DFT results

cubic Cr₆SnP (Pm3̄); PBEsol+DMFT; electronic heat capacity coefficient γ: 19.920 mJ/(mol K²)
monoclinic Sr₂Ag₂Al₃ (C2/m); r2SCAN; energy above hull: 44 meV/atom; cohesive energy: 3.13 eV/atom; states at Fermi level: 0.42 per eV per atom; unenhanced Sommerfeld coefficient: 7.00 mJ/(mol K²); density: 4.65 g/cm³